DFT results

According to PBEsol+D3(BJ), CsAuS in Cmcm has a unit-cell volume (12 atoms) of 356.2 Å³.

According to r2SCAN, AlGaIn2Sb4 in I-4 has a unit-cell volume of 511.9 Å³ and a number of formula units Z of 2.

According to BLYP, B11 AgZr in P4/nmm has a unit-cell volume (Z = 2) of 85.16 Å³.

According to PBEsol, Sn2Cd3Te5 in C2/m has a unit-cell volume of 568.0 Å³ and a number of atoms in the cell of 20.

According to PBE, Pb2SnZrO6 in P4/mmm has a unit-cell volume of 145.5 Å³, a number of atoms in the cell of 10 and a volume per atom of 14.55 Å³.

At the PET-MAD-S 1.6 (machine-learned potential) level, NaAgCrO4 in I-4 shows a unit-cell volume of 240.3 Å³, a number of formula units Z of 2 and a volume per atom of 17.17 Å³.

According to PBEsol+U, SrNiO3 in P63mc has a unit-cell volume of 115.5 Å³ and a number of atoms in the cell of 10.

According to r2SCAN, TlNaO2 in I41/amd has a unit-cell volume of 214.8 Å³ and a number of atoms in the cell of 16.

According to r2SCAN, Zn6CTeCl6 in P4/mmm has a unit-cell volume of 270.5 Å³ and a number of atoms in the cell of 14.

According to PBEsol, Sr2AlIn3 in Cm has a unit-cell volume of 331.7 Å³, a number of atoms in the cell of 12 and a volume per atom of 27.64 Å³.

At the r²SCAN+SOC level, In2Sb in P63/mmc shows a unit-cell volume (6 atoms) of 163.3 Å³.

According to PET-OMat-S (machine-learned potential), WMoO6 in Pmm2 has a unit-cell volume of 114.6 Å³ and a number of formula units Z of 1.

At the SCAN level, SnBa3O4 in Amm2 shows a unit-cell volume of 321.8 Å³ and a number of atoms in the cell of 16.

At the r2SCAN level, Ba2In2O5 in P21/c shows a unit-cell volume of 411.9 Å³, a number of formula units Z of 2 and a volume per atom of 22.88 Å³.

At the r2SCAN level, AgPt3Ti2 in Pmc21 shows a unit-cell volume of 189.5 Å³ and a number of atoms in the cell of 12.

At the r²SCAN+rVV10 level, tetragonal LiBO2 shows a unit-cell volume of 113.6 Å³ and a number of formula units Z of 4.

According to PBEsol, CaZr20Nb6N27 in Fm-3m has a unit-cell volume of 2490 Å³, a number of formula units Z of 4 and a volume per atom of 11.53 Å³.

According to r2SCAN, τ-MnAl in P4/mmm has a unit-cell volume of 27.78 Å³, a number of atoms in the cell of 2 and a volume per atom of 13.89 Å³.

At the r2SCAN level, ZrBe5 in P6/mmm shows a unit-cell volume (Z = 1) of 62.39 Å³.

According to r2SCAN, Mn2NiRaO6 in C2/m has a unit-cell volume (20 atoms) of 276.4 Å³ and a volume per atom of 13.82 Å³.

At the r2SCAN level, Fe2P5O16 in P2/c shows a unit-cell volume (Z = 2) of 622.8 Å³.

According to GFN1-xTB (tight binding), BeSe in P4/nmm (remark: doubtful: it relaxed to a cell whose proportions differ from the given one's by over 8%) has a unit-cell volume (Z = 2) of 77.20 Å³.

At the r2SCAN level, Hg4S3 in Pm-3n shows a unit-cell volume of 387.0 Å³ and a number of formula units Z of 2.

At the r2SCAN level, UPm2O6 in Immm shows a unit-cell volume (Z = 2) of 240.3 Å³ and a volume per atom of 13.35 Å³.

At the r²SCAN+D3(BJ) level, Pt2SnS2Te2Se2 in Cm shows a unit-cell volume of 428.9 Å³ and a number of atoms in the cell of 18.

At the r2SCAN level, NiGe4 in P-3m1 shows a unit-cell volume (80 atoms) of 1483 Å³.

At the r2SCAN level, RuK2O4 in Pnma shows a unit-cell volume (28 atoms) of 501.8 Å³.

At the r2SCAN level, V6RhIr in Pm-3 shows a unit-cell volume (Z = 1) of 107.3 Å³.

According to r²SCAN+rVV10, Al6AgCuTi4 in C2/m has a unit-cell volume of 370.9 Å³ and a number of formula units Z of 2.

At the PBE level, LuScBi2O6 in P3m1 shows a unit-cell volume of 140.4 Å³, a number of atoms in the cell of 10 and a volume per atom of 14.04 Å³.

According to PBE+D3, cadmium thiogallate (Ga2CdS4) has a unit-cell volume of 317.9 Å³ and a number of formula units Z of 2.

At the CHGNet 0.3.0 (machine-learned potential) level, rock-salt CrN in Fm-3m (remark: not the ground state) shows a unit-cell volume (Z = 4) of 71.96 Å³.